DFT results

r2SCAN meta-GGA gives the 155Gd Mössbauer spectrum of GdOsIrSi2 (I-4m2) a Gd IS (vs. SmPd3 source) of 0.51 mm/s, a Gd quadrupole coupling constant of -6.13 mm/s, a V_zz(Gd) of -13.9 ×10²¹ V/m² and a gadolinium electric field gradient (EFG) asymmetry parameter of 0.00.
r2SCAN meta-GGA predicts that the 155Gd Mössbauer spectrum of Na3Gd(CO3)3 (Ama2) has a Gd IS (vs. SmPd3 source) of 0.61 mm/s, a Gd quadrupole coupling constant of -1.27 mm/s, a V_zz(Gd) of -2.88 ×10²¹ V/m² and a gadolinium electric field gradient (EFG) asymmetry parameter of 0.45.
r2SCAN meta-GGA gives the 155Gd Mössbauer parameters of KGdP4O12 (P21/c, monoclinic) a Gd IS (vs. SmPd3 source) of 0.61 mm/s, a Gd quadrupole coupling constant of -4.38 mm/s, a V_zz(Gd) of -9.95 ×10²¹ V/m² and a gadolinium electric field gradient (EFG) asymmetry parameter of 0.97.